At the r2SCAN+D3(BJ) level, a sheet of YClBr2 in C2/m (2 layers) shows a cleaving energy of 0.15 J/m^2.
According to rVV10, a nanosheet of trigonal Lu2CAt2 in P-3m1 (2 layers) has a cleaving energy of 0.39 J/m^2.
At the LDA level, a nanosheet of rhombohedral BSe in R-3m (2 layers) shows a cleaving energy of 0.13 J/m^2.
According to rVV10, a sheet of Bi2Sb2STe5 in P2/m (2 layers) has a cleaving energy of 0.43 J/m^2.